Computed values

According to r²SCAN, monoclinic Y$_5$Sc$_2$ (C2/c, no. 15) has a hull distance of 30 meV atom⁻¹, an atomisation energy per atom of 4.06 eV/atom, a D(E$_F$) of 0.89 per eV per atom, a Sommerfeld parameter γ from the bare DOS at E$_F$ of 14.70 mJ/(mol K²) and a density of 4.07 g cm⁻³. At the r²SCAN level, tetragonal Pd$_{12}$InSn$_3$ (P4/mmm, no. 123) shows a hull distance of 10 meV atom⁻¹, an atomisation energy per atom of 4.33 eV/atom, a D(E$_F$) of 0.50 per eV per atom, a Sommerfeld parameter γ from the bare DOS at E$_F$ of 18.7 mJ/(mol K²), a density of 11.33 g cm⁻³ and a formation energy with SOC of -0.487 eV/atom. According to r²SCAN, NbVFe2 (P4/mmm) has a hull distance of 103 meV atom⁻¹, an atomisation energy per atom of 5.10 eV/atom, a D(E$_F$) of 0.74 per eV per atom, a Sommerfeld parameter γ from the bare DOS at E$_F$ of 7.00 mJ/(mol K²) and a density of 7.77 g cm⁻³. According to r²SCAN, tetragonal MnAu$_6$Sn (P4/mmm, no. 123) has a hull distance of 77 meV atom⁻¹, an atomisation energy per atom of 3.46 eV/atom, a D(E$_F$) of 0.36 per eV per atom, a Sommerfeld parameter γ from the bare DOS at E$_F$ of 6.88 mJ/(mol K²), a density of 15.57 g cm⁻³ and a formation energy with SOC of -0.079 eV/atom.